According to r²SCAN, Zr vacancy in monoclinic ZrO2 (P21/c) (remark: the host may rearrange around v_Zr(0); the host may rearrange around v_Zr(-1); v_Zr can rearrange into a lower defect) has a charge-state transition level (0/−1) referenced to the VBM of 1.13 eV. According to MACE-MPA-0 (machine-learned potential), Lu2Se7Si2 (C2/m) (remark: without LO-TO splitting) has a highest Γ-point phonon frequency of 353 1/cm. At the r²SCAN level, half-Heusler TaCoSn (F-43m) shows a compression modulus of 180 GPa. According to r²SCAN, Pb3Si3Sn2 (Amm2) has an electronic density of states near the Fermi level (within about 0.2 eV) of 0.119 states/eV per atom. At the r2SCAN+rVV10 level, Cd(NH3)2F2 (C2/m) shows an energy above the hull (EAH) of 0.0 meV atom⁻¹, a cohesive energy of 3.42 eV atom⁻¹ and a theoretical density of 3.27 g/cc. At the r²SCAN level, VCrGaC (P-3m1) shows a worst-axis ρ_0λ of 75.8 ×10⁻¹⁶ Ω m². According to r²SCAN, LaGaN2 (P21/c) has a compression modulus of 115 GPa. At the r2SCAN + spin-orbit coupling level, conduction electrons in arsenic triselenide (As2Se3) (R-3m) (remark: The undoped crystal's own electrons and holes change the coefficient by 10 μV/K or more up to 10¹⁸ per cm³ at 600 K and up to 10¹⁹ at 900 K, and the second set's often at heavier doping and lower temperature too. Those values hang on the gap, and on giving electrons and holes the same relaxation time. r2SCAN usually makes a gap too narrow. HSE06 gives these bands a gap of 0.74 eV) shows a (S²σ/τ)_max at T = 300 K subject to abs(S) ≥ 100 μV/K of 10 ×10¹⁰ W/(m K² s) and a (S²σ/τ)_max at T = 600 K subject to abs(S) ≥ 100 μV/K of 41 ×10¹⁰ W/(m K² s). At the r²SCAN level, B4Ba2Pt5 (C2/m) shows an unscreened plasma frequency of 3.13 eV, a v_F,rms of 5.36 ×10⁵ m/s, a ρ·λ of 28.8 ×10⁻¹⁶ Ω m², a lowest plasma frequency ω_p of 2.06 eV, a maximum Drude plasma frequency of 3.63 eV and a ρ_0λ along the best axis of 21.3 ×10⁻¹⁶ Ω m². According to r²SCAN, ordered Mg0.5Cd0.5GeP2 (I-4) has an average second-order on-site IFC of Mg atoms of 105 N/m, an average second-order on-site IFC of Cd atoms of 95 N/m, an average second-order on-site IFC of Ge atoms of 207 N/m and an average second-order on-site IFC of P atoms of 175 N/m. At the r²SCAN level, Ag2SnS2Te (Imm2) shows a lowest optical phonon frequency at Γ (imaginary shown as negative) of 27.93 1/cm. At the TASK level, NaAgTe (Cmme) shows a hole conductivity effective mass (directional harmonic mean) of 0.883 m_e. According to r2SCAN+rVV10, the (10-16) surface of MoAgSbS (P63mc) (remark: may be polar) has a specific surface energy of 1.1 J/m^2. According to r2SCAN with HSE06 band edges, C_O in Mo4O15Y2 (P21/c) (site 4e at 0.26 0.64 0.38) (remark: further charges may be stable) has a number of unpaired electrons in the +4 charge state of 0.00, a number of unpaired electrons in the +2 charge state of 0.00, a number of unpaired electrons in the +1 charge state of 1, a number of unpaired electrons in the 0 charge state of 0.00, a number of unpaired electrons in the -1 charge state of 1 and a number of unpaired electrons in the -2 charge state of 0.00. At the PBEsol level, PbHgZn2Te2Se2 (P1) (remark: doubtful) shows a hole conductivity effective mass (directional harmonic mean) of 0.630 m_e. At the r2SCAN+rVV10 level, C21H21NO (P1) shows a computed minimum vertical gap between the valence and conduction bands of 2.88 eV.